{"formula": "Ni6PdFe", "sg": "P4/mmm, No. 123", "xc": "DFT (PBEsol)", "volume of the unit cell (8 atoms) [Å³]": 88.46}
{"formula": "Cd4Te3Se", "sg": "Pmm2", "xc": "r2SCAN+rVV10", "cell volume (8 atoms) [Å³]": 263.8}
{"formula": "Au2NaKS2", "sg": "Amm2, No. 38", "xc": "DFT (PBEsol)", "unit cell volume [Å³]": 299.7, "number of formula units Z": 2}
{"formula": "IrCuBa2O6", "sg": "I4/m, No. 87", "xc": "DFT (r2SCAN)", "conventional cell volume (Z = 2) [Å³]": 266.4, "volume per atom [Å³]": 13.32}
{"formula": "NiHgNa4O3", "sg": "P4/mmm, No. 123", "xc": "DFT (r2SCAN)", "unit-cell volume [Å³]": 140.1, "number of atoms in the cell": 9}
{"formula": "NbScO4", "sg": "Cmmm, No. 65", "xc": "DFT (PBE)", "unit cell volume [Å³]": 145.6, "number of formula units Z": 2, "volume per atom [Å³]": 12.13}
{"formula": "Fe2OBr2F", "sg": "P-1, No. 2", "xc": "r2SCAN+rVV10", "unit cell volume [Å³]": 251.6, "number of formula units Z": 2}
{"formula": "Na2MoBr6", "sg": "R-3", "xc": "r2SCAN+rVV10", "unit cell volume (hexagonal axes) [Å³]": 766.1, "number of atoms in the cell": 27}